| Formula | Space group | Functional | Result |
|---|---|---|---|
| Sn3Pt2PdYbLa2 | #38 | r²SCAN | orbital-resolved DOS at EF for La 5d (eV⁻¹ per La atom) 0.35; orbital-resolved DOS at EF for La 4f (eV⁻¹ per La atom) 0.044; orbital-resolved DOS at EF for Yb 5d (eV⁻¹ per Yb atom) 0.23; orbital-resolved DOS at EF for Yb 4f (eV⁻¹ per Yb atom) 3.56; orbital-resolved DOS at EF for Pd 4d (eV⁻¹ per Pd atom) 0.14; orbital-resolved DOS at EF for Pt 5d (eV⁻¹ per Pt atom) 0.16 |
| Rh4BaB | #191 | r²SCAN | orbital-resolved DOS at EF for Ba 5d (eV⁻¹ per Ba atom) 0.22; orbital-resolved DOS at EF for Rh 4d (eV⁻¹ per Rh atom) 1.07; orbital-resolved DOS at EF for B 2p (eV⁻¹ per B atom) 0.19 |
| RuMoY | #74 | r²SCAN | orbital-resolved DOS at EF for Y 4d (eV⁻¹ per Y atom) 0.52; orbital-resolved DOS at EF for Mo 4d (eV⁻¹ per Mo atom) 0.94; orbital-resolved DOS at EF for Ru 4d (eV⁻¹ per Ru atom) 0.87 |
| SnBa2SbS5 | #36 | r2SCAN+rVV10 | orbital-resolved DOS at EF for Ba 5d (eV⁻¹ per Ba atom) 0.068; orbital-resolved DOS at EF for Sn 5s (eV⁻¹ per Sn atom) 0.15; orbital-resolved DOS at EF for Sn 5p (eV⁻¹ per Sn atom) 0.079; orbital-resolved DOS at EF for Sb 5s (eV⁻¹ per Sb atom) 0.005; orbital-resolved DOS at EF for Sb 5p (eV⁻¹ per Sb atom) 0.70; orbital-resolved DOS at EF for S 3p (eV⁻¹ per S atom) 0.10 |
| CoY2Ge4 | #38 | r²SCAN | orbital-resolved DOS at EF for Y 4d (eV⁻¹ per Y atom) 0.42; orbital-resolved DOS at EF for Co 3d (eV⁻¹ per Co atom) 0.98; orbital-resolved DOS at EF for Ge 4s (eV⁻¹ per Ge atom) 0.040; orbital-resolved DOS at EF for Ge 4p (eV⁻¹ per Ge atom) 0.25 |
| SnRhRu2Sc4 | #166 | r²SCAN | orbital-resolved DOS at EF for Sc 3d (eV⁻¹ per Sc atom) 0.23; orbital-resolved DOS at EF for Ru 4d (eV⁻¹ per Ru atom) 0.29; orbital-resolved DOS at EF for Rh 4d (eV⁻¹ per Rh atom) 0.21; orbital-resolved DOS at EF for Sn 5s (eV⁻¹ per Sn atom) 0.026; orbital-resolved DOS at EF for Sn 5p (eV⁻¹ per Sn atom) 0.17 |
| Sn4Rh4Ca3 | #217 | r²SCAN | orbital-resolved DOS at EF for Ca 3d (eV⁻¹ per Ca atom) 0.28; orbital-resolved DOS at EF for Rh 4d (eV⁻¹ per Rh atom) 0.40; orbital-resolved DOS at EF for Sn 5s (eV⁻¹ per Sn atom) 0.045; orbital-resolved DOS at EF for Sn 5p (eV⁻¹ per Sn atom) 0.35 |
| La5Te5S | C2/m | r2SCAN+rVV10 | orbital-resolved DOS at EF for La 5d (eV⁻¹ per La atom) 0.76; orbital-resolved DOS at EF for La 4f (eV⁻¹ per La atom) 0.13; orbital-resolved DOS at EF for Te 5s (eV⁻¹ per Te atom) 0.001; orbital-resolved DOS at EF for Te 5p (eV⁻¹ per Te atom) 0.062; orbital-resolved DOS at EF for S 3p (eV⁻¹ per S atom) 0.034 |
| Pt3Pd3Mn2 | #47 | r²SCAN | orbital-resolved DOS at EF for Mn 3d (eV⁻¹ per Mn atom) 0.24; orbital-resolved DOS at EF for Pd 4d (eV⁻¹ per Pd atom) 0.90; orbital-resolved DOS at EF for Pt 5d (eV⁻¹ per Pt atom) 0.94 |
| Al3IrZr3Si2 | #189 | r²SCAN | orbital-resolved DOS at EF for Zr 4d (eV⁻¹ per Zr atom) 1.09; orbital-resolved DOS at EF for Ir 5d (eV⁻¹ per Ir atom) 0.40; orbital-resolved DOS at EF for Al 3p (eV⁻¹ per Al atom) 0.19; orbital-resolved DOS at EF for Si 3p (eV⁻¹ per Si atom) 0.12 |
| AlCuCa | #57 | r²SCAN | orbital-resolved DOS at EF for Ca 3d (eV⁻¹ per Ca atom) 0.49; orbital-resolved DOS at EF for Cu 3d (eV⁻¹ per Cu atom) 0.074; orbital-resolved DOS at EF for Al 3p (eV⁻¹ per Al atom) 0.44 |
| Ca2Pd3Ge4Si | P-4m2 | r²SCAN | orbital-resolved DOS at EF for Ca 3d (eV⁻¹ per Ca atom) 0.27; orbital-resolved DOS at EF for Pd 4d (eV⁻¹ per Pd atom) 0.23; orbital-resolved DOS at EF for Ge 4s (eV⁻¹ per Ge atom) 0.051; orbital-resolved DOS at EF for Ge 4p (eV⁻¹ per Ge atom) 0.42; orbital-resolved DOS at EF for Si 3p (eV⁻¹ per Si atom) 0.14 |